BaTl2 (space group P63/mmc), free carriers (electrons); HSE06 + spin-orbit coupling; thermoelectric power at 600 K and a carrier density of 1e+18 cm⁻³: -29 μV/K; thermoelectric power at 600 K and a carrier density of 1e+19 cm⁻³: -30 μV/K; thermoelectric power at 600 K and a carrier density of 1e+20 cm⁻³: -46 μV/K; thermoelectric power at 600 K and a carrier density of 1e+21 cm⁻³: -73 μV/K